Calculated properties

r2SCAN+U shifted to the HSE06 gap predicts that NaIn2MoF8 in C2/m has a n (E ∥ b, λ = 589 nm) of 1.63, a n(589 nm) at 5° from the a axis of 1.63 and a refractive index n for 589 nm light polarised almost normal to the a–b plane of 1.82.
r2SCAN+U+rVV10 shifted to the HSE06 gap gives MgMn5Cl12 in C2/m an index of refraction at 589 nm for light polarized perpendicular to the ab-plane of 1.80, a n (E ∥ b, λ = 589 nm) of 1.84 and an index of refraction for a-polarized light (589 nm) of 1.84.
r2SCAN+rVV10 shifted to the HSE06 gap predicts that AgSbH2Cl8 in C2/m has a n (E ∥ b, λ = 589 nm) of 1.84, an index of refraction for a-polarized light (589 nm) of 1.86 and a nc(589 nm) of 1.94.
r2SCAN shifted to the HSE06 gap gives YOF in Pbca an index of refraction for a-polarized light (589 nm) of 1.79, a n (E ∥ b, λ = 589 nm) of 1.78 and a nc(589 nm) of 1.80. When YOF (orthorhombic) is measured, the refractive index is 1.76 (at 589 nm).
r2SCAN shifted to the HSE06 gap + SOC gives CsICl3 in I4/mmm an index of refraction at 589 nm for light polarized perpendicular to the c-axis of 3.74 and a nc(589 nm) of 2.17.
r2SCAN shifted to the HSE06 gap + SOC predicts that KTlPb2Br6 in R3 has an index of refraction at 589 nm for light polarized perpendicular to the c-axis of 2.39 and a nc(589 nm) of 2.32.
r2SCAN+U+rVV10 shifted to the HSE06 gap gives FeI3Br4 in Imm2 an index of refraction for a-polarized light (589 nm) of 2.04, a n (E ∥ b, λ = 589 nm) of 3.05 and a nc(589 nm) of 2.95.
r2SCAN+rVV10 shifted to the HSE06 gap gives Na3Tb2ScTe6 in C2/m an index of refraction at 589 nm for light polarized perpendicular to the ab-plane of 2.81, a n (E ∥ b, λ = 589 nm) of 3.25 and an index of refraction for a-polarized light (589 nm) of 3.25.